Computed values

According to DFT-PBE, TaVS5 (tantalum vanadium sulfide) (#6) has a volume of the unit cell of 155.5 Å³, a number of formula units Z of 1 and a volume per atom of 22.21 Å³.

According to MACE-MPA-0 (machine-learned potential), intermetallic MnNiCu2 (#139) has a volume of the unit cell of 97.93 Å³ and a number of formula units Z of 2.